First-principles data

rhombohedral O2PtRb4 [No. 166] / r²SCAN+rVV10 / density of states effective mass for electrons: 1.5 m0 / conduction band effective density of states Nc at 300 K: 4.4e+19 cm^-3 / energy separation between the two lowest conduction bands: 1.89 eV / mh: 19 m0 / hole DOS mass mdh: 27 m0 / valence band effective density of states Nv at 300 K: 3.5e+21 cm^-3
rhombohedral ordered In0.5Al0.5As [No. 160], evaluated at temperature T = 600 K / r²SCAN+rVV10 / lattice thermal conductivity (kL): 11 W/m·K / lattice contribution to thermal conductivity in the isotopically pure limit: 11 W/m·K / lattice thermal conductivity at a grain size of 100 nm: 5.9 W/m·K / phononic thermal diffusivity: 6.6 mm²/s / ρc_v: 1.60 MJ/(m³ K) / Cv-weighted anharmonic phonon linewidth as % of frequency: 1.3
permingeatite (Cu3SbSe4) / PBE0 / bulk modulus K: 60 GPa
cubic Ag3O4P / DFT (r2SCAN) / average net Bader charge per Ag atom: 0.68 e / average net Bader charge per P atom: 3.84 e / average net Bader charge per O atom: -1.47 e
monoclinic AgBr12Mn5 [No. 12] / r²SCAN+U+rVV10 / electron band mass: 5.40 m0
trigonal C5GeSi6 [No. 157] / hybrid DFT (HSE06) / lowest zone-centre optic mode frequency (negative when imaginary): 189.4 cm⁻¹
orthorhombic Al2Ir [No. 62] / DFT (r2SCAN) / atomic volume: 14.8 Å3/atom
tetragonal AlPd2Zr3 [No. 123] / DFT (r2SCAN) / width of the photon-energy range with hyperbolic dispersion: 0.00 eV / average interband dielectric loss factor ε″ over the 800–2500 nm band: 43
orthorhombic CuSn2Zr6 [No. 63] / r²SCAN+rVV10 / atomic volume: 21.0 Å3/atom
durangite (AlAsFNaO4) / DFT (r2SCAN) / frequency of the highest phonon mode: 966 cm⁻¹ / highest long-wavelength LO phonon frequency ωLO: 966 cm⁻¹ / first moment of the normalized phonon density of states: 413 cm⁻¹ / ΘD from the first moment of the phonon DOS: 792 K / maximum phonon gap width Δω_max: 180 cm⁻¹ / ZPE: 76.8 meV per atom
orthorhombic FeN3Sr [No. 63] / DFT (r2SCAN) (remark: has imaginary modes; may be too low, without LO-TO splitting) / frequency of the highest phonon mode: 1584 cm⁻¹
cubic La2Pt3Y2 [No. 199] / DFT (r2SCAN) / La 5d orbital occupancy per atom: 2.2 / normalized first moment of the occupied La 5d projected density of states about EF: -2.80 eV / La 4f orbital occupancy per atom: 0.2 / normalized first moment of the occupied La 4f projected density of states about EF: -2.57 eV / Y 4d orbital occupancy per atom: 1.8 / normalized first moment of the occupied Y 4d projected density of states about EF: -2.62 eV